According to r2SCAN meta-GGA, stannite-type Cu₂FeGeSe₄ has a mean phonon frequency ⟨ω⟩ for Cu atoms of 125 cm⁻¹, a mean phonon frequency ⟨ω⟩ for Fe atoms of 172 cm⁻¹, a mean phonon frequency ⟨ω⟩ for Ge atoms of 187 cm⁻¹ and a mean phonon frequency ⟨ω⟩ for Se atoms of 157 cm⁻¹.